Calculated properties

r²SCAN+rVV10 predicts that tetragonal CuAlGeSe4 (space group I-4, tetragonal) has a heat of formation of -0.6 eV atom⁻¹.

DD-RSH-CAM with spin-orbit coupling predicts that rhombohedral Ba2Ag2Te3 (space group R-3m, rhombohedral) has a computed Eg of 2.0 eV.